DFT results

With MACE-MPA-0 (machine-learned potential), we obtain for Ge4 Ir1 Ni2 (R-3m) a unit-cell volume (hexagonal axes, Z = 3) of 325.7 Å³ and a volume per atom of 15.51 Å³.